Calculated properties

With r2SCAN+rVV10, we obtain for LaRhZn (space group Pnma) a conventional cell volume of 486.5 Å³ and a number of formula units Z of 8. Calculations on Cu2CdSiS4 (space group Pmn21) with HSE06 yield a unit cell volume of 311.8 Å³ and a number of atoms in the cell of 16. Calculations on Mo1 O6 W1 (space group No. 35) with AM05 yield a unit-cell volume (32 atoms) of 448.2 Å³. With r²SCAN, we obtain for Ag1 In1 Mg1 Sc1 (space group No. 216) a conventional cell volume (16 atoms) of 325.4 Å³. With r²SCAN, we obtain for F4 In3 K1 (space group No. 6) a unit-cell volume of 161.4 Å³ and a number of atoms in the cell of 8. Calculations on Ga1 N3 Sc2 (space group No. 164) with MACE-MPA-0 (machine-learned potential) yield a conventional cell volume of 65.15 Å³, a number of formula units Z of 1 and a volume per atom of 10.86 Å³. With HISS, we obtain for La5 Mo2 O12 Y1 (space group No. 1) (remark: not the ground state) a conventional cell volume of 317.4 Å³ and a number of atoms in the cell of 20. Calculations on Mo1 P2 (space group No. 12) with r2SCAN+SOC yield a cell volume V (12 atoms) of 175.7 Å³ and a volume per atom of 14.64 Å³. Calculations on Hg3 Se1 Te5 Zn3 (space group No. 157) with PBEsol yield a unit-cell volume (12 atoms) of 362.3 Å³. With r²SCAN, we obtain for F1 Se1 Y1 (space group No. 166) a volume of the conventional unit cell (hexagonal axes) of 393.9 Å³ and a number of formula units Z of 6. With PET-OMat-S (machine-learned potential), we obtain for Cu3 Hf1 Ti2 (space group No. 164) a cell volume V (6 atoms) of 92.36 Å³. With PBEsol, we obtain for Ta6Cu3Pd (space group Amm2) (remark: doubtful: it relaxed to a cell whose proportions differ from the given one's by over 8%) a volume of the unit cell of 311.0 Å³ and a number of formula units Z of 2. With r2SCAN+D3(BJ), we obtain for C3H5ClN2S (space group P21/c) a unit cell volume of 579.8 Å³ and a number of atoms in the cell of 48. With r²SCAN, we obtain for C2 Cd1 Ga1 V4 (space group No. 187) a cell volume of 99.69 Å³, a number of formula units Z of 1 and a volume per atom of 12.46 Å³. With PBE, we obtain for As1 B1 Ga1 Sb1 (space group No. 160) a cell volume V (hexagonal axes) of 251.1 Å³, a number of formula units Z of 3 and a volume per atom of 20.92 Å³. Calculations on WC-type TaC with PBE yield a cell volume of 23.22 Å³ and a number of atoms in the cell of 2. With PBEsol, we obtain for C2 Ge3 Si4 Sn1 (space group No. 44) a unit cell volume of 343.2 Å³ and a number of formula units Z of 2. With PBEsol, we obtain for La1 Lu1 Mg1 O4 (space group No. 107) a unit cell volume of 173.6 Å³ and a number of formula units Z of 2. With PBEsol, we obtain for Al1 Ga1 Pd2 Zn4 (space group No. 187) a unit cell volume (8 atoms) of 121.3 Å³ and a volume per atom of 15.16 Å³. With PBEsol, we obtain for Nb3C2 (space group Cmcm) a unit cell volume of 246.8 Å³ and a number of formula units Z of 4. Calculations on Pt5 Rh3 (space group No. 65) with r²SCAN yield a volume of the conventional unit cell of 236.2 Å³, a number of formula units Z of 2 and a volume per atom of 14.76 Å³. With PBEsol, we obtain for α-Tl a unit-cell volume (2 atoms) of 57.31 Å³. Calculations on La2Pd4GeP3 (space group P4mm) with r²SCAN yield a cell volume (10 atoms) of 180.9 Å³ and a volume per atom of 18.09 Å³. With r²SCAN, we obtain for Al1 Ni1 Rh3 Si3 (space group No. 4) a unit cell volume of 203.2 Å³ and a number of atoms in the cell of 16. Calculations on PtPdNi2Si3Ge (space group Pm) with PET-OMat-S (machine-learned potential) yield a volume of the unit cell (Z = 1) of 112.1 Å³. With r²SCAN, we obtain for Cu1 F6 Na1 Zn1 (space group No. 163) a volume of the conventional unit cell (18 atoms) of 223.2 Å³. With HSE06, we obtain for Nb3 Ta4 (space group No. 191) a volume of the unit cell (Z = 1) of 128.6 Å³ and a volume per atom of 18.37 Å³. Calculations on Ca1 Mg1 S2 (space group No. 74) with PBEsol yield a unit cell volume (32 atoms) of 637.5 Å³. With r2SCAN+U, we obtain for C4 Ca1 Mn3 O12 (space group No. 155) a unit cell volume (hexagonal axes, Z = 3) of 663.6 Å³ and a volume per atom of 11.06 Å³. Calculations on In1 N1 Nd2 O3 (space group No. 107) with MACE-MPA-0 (machine-learned potential) yield a cell volume of 217.5 Å³, a number of formula units Z of 2 and a volume per atom of 15.54 Å³. Calculations on Al1 Cu1 Se2 (space group No. 166) with PET-OMat-S (machine-learned potential) yield a unit cell volume (hexagonal axes, 12 atoms) of 270.3 Å³. Calculations on K2 Pt1 Sb2 (space group No. 63) with optPBE-vdW yield a unit cell volume of 664.5 Å³, a number of atoms in the cell of 20 and a volume per atom of 33.22 Å³.